Computed values

NiPt₂Te₆ (C2/m) by r²SCAN+rVV10 => cell volume 467.3 Å³, number of atoms in the cell 18, volume per atom 25.96 Å³
GeN₂PTi₄ (P-6m2) by r2SCAN meta-GGA => cell volume (Z = 1) 99.77 Å³, volume per atom 12.47 Å³
AlCo₆Hf₃In₂ (Immm) by HSEsol (remark: doubtful) => cell volume 363.3 Å³, number of atoms in the cell 24
KYZnCl6 (P312) by PET-OMat-S (machine-learned potential) => cell volume 272.7 Å³, number of formula units Z 1